Q: What does r2SCAN+rVV10 give for amorphous Sb27As20Te53 (remark: a learned potential made the glass)?
A: The vibrational entropy S_vib at 300 K is 5.83 k_B per atom and the zero-point energy is 18.8 meV/atom.